First-principles data

| formula | method | remark | n-type SBH [eV] | p-type SBH [eV] |
|---|---|---|---|---|
| MoNi₄ contact on AlN(10-10) | r2SCAN with HSE06 band edges | this method failed its lab check | 3.06 | 2.55 |